Calculated properties

cubic Co3NiFe4 [Im-3m] by EAM (force field) → volume of the unit cell (Z = 2) 182.6 Å³